| Formula | Symmetry | Case | Functional | Remark | Result |
|---|---|---|---|---|---|
| tetragonal AsMg₄P₂Rb | No. 123 | - | HSE06 | - | lowest Γ-point phonon frequency excluding acoustic modes (imaginary reported as negative) 29.11 1/cm |
| Mg2Pt6B | Fm-3m | - | LDA | - | lowest Γ-point phonon frequency excluding acoustic modes (imaginary reported as negative) 51.07 1/cm |
| orthorhombic Ca₂SSe₂Sn | No. 44 | ε_biax = +2.25% in the (001) plane, all other strains zero | r²SCAN | - | lowest Γ-point phonon frequency excluding acoustic modes (imaginary reported as negative) -59.81 1/cm; relative permittivity εr (electronic contribution, averaged over directions) 8.488; long-wavelength refractive index n∞ averaged over polarisation directions 2.913 |
| rhombohedral LaSeSiY | No. 160 | - | PBEsol | - | lowest Γ-point phonon frequency excluding acoustic modes (imaginary reported as negative) 113.6 1/cm |
| rhombohedral BaCu₂Ni | No. 160 | - | PBEsol | - | lowest Γ-point phonon frequency excluding acoustic modes (imaginary reported as negative) 44.83 1/cm; ρab (phonon-limited, 300 K) 9.044 μΩ cm; e-ph resistivity at 300 K (I ∥ c) 43.43 μΩ cm; e-ph coupling constant 0.228; electronic mean free path at T = 300 K 10.69 nm |
| SrZnInAl2 | Imm2 | - | HSE06 | - | lowest Γ-point phonon frequency excluding acoustic modes (imaginary reported as negative) 86.70 1/cm |
| trigonal Ge₂LaPt₂Zr | No. 164 | - | PBEsol | - | lowest Γ-point phonon frequency excluding acoustic modes (imaginary reported as negative) -59.29 1/cm |
| γ′-Ni3Al | Pm-3m | -1% uniaxial strain along [001] | r²SCAN | - | lowest Γ-point phonon frequency excluding acoustic modes (imaginary reported as negative) 217.6 1/cm |
| tetragonal AuCdNi₂ | No. 123 | - | r²SCAN | doubtful | lowest Γ-point phonon frequency excluding acoustic modes (imaginary reported as negative) 83.77 1/cm |
| CsRbLiRhBr6 | P3m1 | +3% biaxial strain in the (11-20) plane, other dimensions held | r²SCAN | - | lowest Γ-point phonon frequency excluding acoustic modes (imaginary reported as negative) 30.41 1/cm; relative permittivity εr (electronic contribution, averaged over directions) 3.243; long-wavelength refractive index n∞ averaged over polarisation directions 1.801 |
| orthorhombic CdMg₂Se₂Te | No. 36 | - | PET-OMat-S (machine-learned potential) | - | lowest Γ-point phonon frequency excluding acoustic modes (imaginary reported as negative) 38.47 1/cm |
| Zn2Si2PAs3 | C2 | - | r2SCAN+D4 | - | lowest Γ-point phonon frequency excluding acoustic modes (imaginary reported as negative) 85.66 1/cm; relative permittivity εr (electronic contribution, averaged over directions) 10.53; long-wavelength refractive index n∞ averaged over polarisation directions 3.244 |
| tetragonal CaIr₂PbSi | No. 107 | fixed CaIr₂SiGe cell | HSE06 | - | lowest Γ-point phonon frequency excluding acoustic modes (imaginary reported as negative) 106.9 1/cm |
| hexagonal CuGe₂La₂Pd | No. 187 | +0.8% uniaxial strain parallel to [11̄00] | PBEsol | - | lowest Γ-point phonon frequency excluding acoustic modes (imaginary reported as negative) 19.94 1/cm |
| orthorhombic indium titanate | No. 63 | - | PBEsol | - | lowest Γ-point phonon frequency excluding acoustic modes (imaginary reported as negative) 88.22 1/cm; relative permittivity εr (electronic contribution, averaged over directions) 4.928; directionally averaged lattice thermal conductivity κL at 300 K 4.750 W/m-K; Tr(κL)/3 at 300 K with zero isotopic mass variance 4.753 W/m-K; long-wavelength refractive index n∞ averaged over polarisation directions 2.220 |
| rhombohedral Ag₂Cl₆PbSr | No. 148 | - | r²SCAN | - | lowest Γ-point phonon frequency excluding acoustic modes (imaginary reported as negative) 38.12 1/cm; relative permittivity εr (electronic contribution, averaged over directions) 3.369; long-wavelength refractive index n∞ averaged over polarisation directions 1.836; extraordinary minus ordinary refractive index 0.044 |
| rhombohedral boron monoselenide | No. 166 | - | rev-vdW-DF2 | - | lowest Γ-point phonon frequency excluding acoustic modes (imaginary reported as negative) 126.3 1/cm; directionally averaged lattice thermal conductivity κL at 300 K 70.39 W/m-K; 300 K lattice thermal conductivity (LTC) transverse to the c axis 103.7 W/m-K; phonon thermal conductivity along the c-axis at 300 K 3.678 W/m-K; Tr(κL)/3 at 300 K with zero isotopic mass variance 143.5 W/m-K |
| double perovskite CoFeLa₂O₆ | No. 148 | - | PBEsol | - | lowest Γ-point phonon frequency excluding acoustic modes (imaginary reported as negative) 55.34 1/cm |
| Z-phase TaCrN | P4/nmm | - | PET-OMat-S (machine-learned potential) | - | lowest Γ-point phonon frequency excluding acoustic modes (imaginary reported as negative) 102.6 1/cm |
| monoclinic CaGe₂Se₄Sr | No. 10 | ε_biax = +2.4% in the (001) plane, all other strains zero | PBEsol | - | lowest Γ-point phonon frequency excluding acoustic modes (imaginary reported as negative) -40.47 1/cm |
| orthorhombic C₃Ta₂Ti | No. 71 | fixed HfTa₂C₃ cell | HSE06 | - | lowest Γ-point phonon frequency excluding acoustic modes (imaginary reported as negative) 116.9 1/cm |
| monoclinic RhS₂Te | No. 12 | (001)-plane biaxial strain: +0.8% | r²SCAN | - | lowest Γ-point phonon frequency excluding acoustic modes (imaginary reported as negative) 51.17 1/cm |
| trigonal bismuth oxysulfide | No. 164 | (0001)-plane biaxial strain: +2% | SOGGA11 | - | lowest Γ-point phonon frequency excluding acoustic modes (imaginary reported as negative) 64.79 1/cm |
| MgHg3S2Te2 | R3m | -2% biaxial strain in the (0001) plane | MACE-MPA-0 (machine-learned potential) | - | lowest Γ-point phonon frequency excluding acoustic modes (imaginary reported as negative) 19.29 1/cm |